Computed values

[r2SCAN+U] TlNiCo3O8 (space group C2/m, No. 12): main component Vzz of the EFG tensor at Tl = -44.9 ×10²¹ V/m², asymmetry parameter of the electric field gradient at Tl = 0.39, main component Vzz of the EFG tensor at Ni = 1.27 ×10²¹ V/m², asymmetry parameter of the electric field gradient at Ni = 0.55, size of the Ni NMR quadrupolar coupling CQ = 4.96 MHz, position of the highest-frequency peak in the nickel NQR spectrum = 2.60 MHz
[r2SCAN+U] MgMnGe2O6 (space group C2/c, No. 15), at 300 kelvin: cubic anharmonicity of the forces at classical thermal amplitudes as a percentage of the harmonic term = 16, 100 × τ_4ph⁻¹/τ_total⁻¹ for heat-carrying modes = 4, Wigner coherence term as a percentage of total κL = 6